First-principles data

VPt2Ni2 in C2/m / PBEsol+DMFT / Sommerfeld parameter γ: 20.920 mJ/(mol K²)
BaRuIrGe2 in I-4m2, No. 119 / r²SCAN / convex hull distance ΔE_hull: 0.0 meV/atom / cohesive energy Ec: 5.27 eV/atom / total density of states (TDOS) at EF: 0.37 per eV per atom / γ_band: 4.35 mJ/(mol K²) / density: 9.09 g/cm^3 / formation energy E_f calculated with spin–orbit coupling (SOC): -0.616 eV/atom
co-substituted Cu7In3 (Zn on 11/28 Cu sites, Sb on 6/12 In sites) / r²SCAN (remark: it fails the test of stability) / volume change on formation from the elements: -5.65 % / formation enthalpy: 0.0468 eV/atom / energy relative to competing phases: 0.1811 eV/atom
Mg2Ru2Si in P4/mbm, No. 127 / r²SCAN / convex hull distance ΔE_hull: 20 meV/atom / cohesive energy Ec: 4.49 eV/atom / total density of states (TDOS) at EF: 0.57 per eV per atom / γ_band: 6.75 mJ/(mol K²) / density: 5.78 g/cm^3